Simulation summary

SrNiRh2Ga4 in R-3m was studied in DFT-r2SCAN, where its states at the Fermi level equals 0.44 per eV per atom.
Rh2TiIn in Fm-3m was studied in DFT-r2SCAN, where its electrons per atom (filled shells, Rh 4d) equals 8.4, its band centre from the Fermi level (filled shells, Rh 4d) equals -3.15 eV, its electrons per atom (filled shells, Ti 3d) equals 2.7, its band centre from the Fermi level (filled shells, Ti 3d) equals -2.83 eV, its electrons per atom (filled shells, In 5s) equals 1.1 and its band centre from the Fermi level (filled shells, In 5s) equals -7.14 eV.
Ca2PdRuO6 in C2/m was studied in DFT-HSE06, where its computed band gap equals 0.0 eV.
Fe5Ge2 in R-3m (double counting: fixed, bands: pbesol, kelvin: 600) was studied in PBEsol+DMFT at 600 K with a fixed double counting, paramagnetic, where its paramagnet's gap by DMFT equals 0.0 eV, its paramagnet's largest lasting local moment along one axis by DMFT equals 2.34 μB and its largest instantaneous local moment along one axis by DMFT equals 2.60 μB.
Ni9S10 in P-1 was studied in DFT-r2SCAN, where its energy of formation equals -0.4 eV per atom.
LaZnAl11O19 in P63mc was studied in r2SCAN + spin-orbit coupling, where its valence spin splitting equals 3 meV and its conduction spin splitting equals 0.00 meV.
Within DFT-r2SCAN, HgAlGaSe2 in C2/m is found to have a mean electronic relative permittivity of 6.359 and a long-wavelength refractive index (mean over directions) of 2.522.
CaCuGa6 in P4/mmm was studied in DFT-r2SCAN, where its absorption of a small sphere in water (400 to 700 nm) equals 10 μm²/μm³ and its absorption of a small sphere in water (700 to 1350 nm) equals 4.6 μm²/μm³.
Hf2(CN2)N2 in P-3m1 was studied in DFT-r2SCAN, where its energy of formation equals -1.3 eV per atom.
Within DFT-r2SCAN, Ca3Mg4Sn4 in Immm is found to have a resistivity times mean free path along worst axis of 240 ×10⁻¹⁶ Ω m².
YHf4N6 in Cmcm was studied in DFT-r2SCAN, where its bulk modulus equals 228 GPa.
Rb2CeAu2Se4 in C2/m was studied in r2SCAN+rVV10, where its energy of formation equals -1.2 eV per atom.
Ba2BiSbO6 in C2/m (+1% uniaxial strain along [100]) was studied in DFT-r2SCAN, where its lowest optical phonon at the zone centre (negative if imaginary) equals 13.65 cm⁻¹, its mean electronic relative permittivity equals 4.908 and its long-wavelength refractive index (mean over directions) equals 2.215.
AgTaP2O6(P2O7) in P2_12_12_1 was studied in DFT-r2SCAN (remark: has imaginary modes; without LO-TO splitting), where its top optical phonon equals 1337 cm⁻¹.
Within r2SCAN+rVV10, TlAu3O6 in C2/m is found to have an electron mass (at 28° from [101]) of 0.77 m_e, an electron mass (at 20° from [10−1]) of 1.9 m_e and an electron mass (along b) of 2.6 m_e.
Within DFT-HSE06, the (10-10) surface plane of Ce2N2Se in P-3m1 (terminated by half a layer of Se, with CeN beneath, from the bulk band edges) is found to have a surface electron affinity of 3.8 eV.